## HgZnSe2 [Pmn21]
r2SCAN+rVV10 and r2SCAN results
frequency of the strongest IR mode: 150 1/cm
highest infrared intensity among the vibrational modes: 127 km/mol
total integrated IR intensity: 739 km/mol
highest LO frequency of the IR-active modes: 229 1/cm

## TaNb2C3 [C2/m]
r2SCAN+DMFT at 600 K with a fixed double counting results
magnetic-ion share of the DMFT DOS at the gap edge where that share is smaller (0 if gapless or if a wide band sets the gap): 0.00 %

## Hf4CuGa [I422]
MACE-MPA-0 (machine-learned potential) results
lowest zone-centre optic mode frequency (negative when imaginary): 59.59 1/cm

## CdGe2PdY [F222]
PBEsol results
density of electronic states g(E) within roughly 0.4 eV on either side of the Fermi level: 0.254 states/eV per atom

## barium magnesium fluoride (010) (Cmc2_1) on lead zirconate (001) (Pbam)
r2SCAN+rVV10 with HSE06 band edges results
ΔEv (BaMgF4 relative to PbZrO3): -4.72 eV
ΔEc (BaMgF4 relative to PbZrO3): 1.21 eV

## Cr2O6VZn [P1]
r2SCAN+U results
atomic volume: 10 Å3/atom

## CGe2NTi4 [P-3m1]
r2SCAN results
(ρλ)_max (worst transport axis): 22.6 ×10⁻¹⁶ Ω m²

## GeLa2N4Sr [Cmcm]
r2SCAN results
atomic volume: 17 Å3/atom